{"compound": "TlFe2SnO6", "space_group": "P1", "method": "r²SCAN+U", "ΔHf [eV per atom]": -1.49}
{"compound": "ZrPtSi", "space_group": "F-43m", "method": "r2SCAN", "ΔHf [eV per atom]": -1.14}
{"compound": "Ga4SeTe5", "space_group": "R-3m", "method": "r²SCAN+rVV10", "ΔHf [eV per atom]": -0.24}
{"compound": "HfZr2Pt4Sb4", "space_group": "I-42m", "method": "PBEsol", "ΔHf [eV per atom]": -0.89}
{"compound": "Y4SnAsSe2", "space_group": "P2/m", "method": "r²SCAN+rVV10", "ΔHf [eV per atom]": -1.73}
{"compound": "NaLi2B3C3", "space_group": "Pnma", "method": "r2SCAN", "ΔHf [eV per atom]": -0.32}
{"compound": "Ca4OS3", "space_group": "Pmn2_1", "method": "r2SCAN", "ΔHf [eV per atom]": -2.45}
{"compound": "V3Ga2N", "space_group": "P4_132", "method": "r2SCAN", "ΔHf [eV per atom]": -0.69}
{"compound": "Li2GaAlS4", "space_group": "I-4", "method": "HSE06", "ΔHf [eV per atom]": -1.29}
{"compound": "Sc5ZrGe3Se3", "space_group": "Cm", "method": "HSE06", "ΔHf [eV per atom]": -1.34}
{"compound": "TaAgCu2", "space_group": "Fm-3m", "method": "PET-MAD-S 1.6 (machine-learned potential)", "ΔHf [eV per atom]": 0.21}
{"compound": "Pb4CGe3", "space_group": "P-4m2", "method": "HSE06", "ΔHf [eV per atom]": 0.70}
{"compound": "Ga5AlN4Sb2", "space_group": "P3m1", "method": "BEEF-vdW", "ΔHf [eV per atom]": -0.26}
{"compound": "KCaH3", "space_group": "Pnma", "method": "r2SCAN", "ΔHf [eV per atom]": -0.49}
{"compound": "Pd5AgZn4", "space_group": "P4/mmm", "method": "AM05", "remark": "doubtful: it includes the strain energy of another functional's geometry", "ΔHf [eV per atom]": -0.49}
{"compound": "C6H7ClINO4", "space_group": "P-1", "method": "r²SCAN+rVV10", "ΔHf [eV per atom]": -0.11}
{"compound": "BaCa2Cu2Si2", "space_group": "R-3m", "method": "optPBE-vdW", "ΔHf [eV per atom]": -0.35}
{"compound": "Au2RhIn", "space_group": "I-4m2", "method": "r2SCAN", "ΔHf [eV per atom]": -0.18}
{"compound": "Sr2ScAg3Sn4", "space_group": "P-4m2", "method": "r2SCAN", "ΔHf [eV per atom]": -0.47}
{"compound": "Au3Sn2In", "space_group": "P-6m2", "method": "HSE06", "ΔHf [eV per atom]": 0.07}
{"compound": "Ti5Si", "space_group": "R32", "method": "optB88-vdW", "ΔHf [eV per atom]": -0.28}
{"compound": "Bi2MgO4", "space_group": "C2/m", "method": "r2SCAN", "ΔHf [eV per atom]": -1.72}
{"compound": "Bi2SbTe3", "space_group": "P-3m1", "method": "r²SCAN+rVV10", "ΔHf [eV per atom]": -0.22}
{"compound": "CdSb2O6", "space_group": "P-31m", "method": "HSE06", "ΔHf [eV per atom]": -1.39}